Computed values

Compound; Symmetry; Theory; Result
Co5 Sc1; F-43m; DFT (r2SCAN); bulk modulus B 166 GPa
Cs2VI2Br4; I4/mmm; r2SCAN+U+rVV10; "in-plane (ab) electron effective mass 1.9 m0; conduction-band effective mass along c 2.7 m0"